Simulation summary

With DFT (r2SCAN), we obtain for MnSbTe (P213) a density of 6.39 g/cc and a density of states at the Fermi level of 0.28 per eV per atom.
Calculations on InMoS2 (P-6m2, #187) with vdW-DF3-opt2 yield a density of 5.66 g/cc and a density of states at the Fermi level of 0.418 per eV per atom.
Calculations on Ta2N (Pnnm, #58) with DFT (r2SCAN) yield a density of 15.69 g/cc, an E_coh per atom of 7.90 eV/atom and a density of states at the Fermi level of 0.393 per eV per atom. Measurements on Ta2N (P63/mmc) find a cohesive energy of 7.98 eV per atom (atomization enthalpy at 298 K, thermochemical cycle). Measurements on Ta2N (hexagonal L'3, P63/mmc) find a density of 15.86 g/cm³ (X-ray density).
Calculations on LuFe2Ge2 (I4/mmm) with DFT (r2SCAN) yield a density of 8.89 g/cc, an E_hull (compound itself excluded from the hull) of -21 meV per atom, an E_coh per atom of 4.70 eV/atom and a density of states at the Fermi level of 0.32 per eV per atom.
With DFT (r2SCAN), we obtain for Y3GaC (Pm-3m, #221) a density of 5.06 g/cc, an E_hull (compound itself excluded from the hull) of 8 meV per atom and a density of states at the Fermi level of 0.07 per eV per atom.
With DFT (r2SCAN), we obtain for KB2H7 (C2) a density of 0.99 g/cc, an E_hull (compound itself excluded from the hull) of 46 meV per atom and an E_coh per atom of 3.24 eV/atom.
With DFT (r2SCAN), we obtain for CsThPS (Pnma, #62) a density of 5.43 g/cc and an E_coh per atom of 4.87 eV/atom.
Calculations on URuAl (P-62m) with DFT (r2SCAN) yield a density of 11.01 g/cc, an E_hull (compound itself excluded from the hull) of 47 meV per atom, an E_coh per atom of 5.59 eV/atom and a density of states at the Fermi level of 1.03 per eV per atom.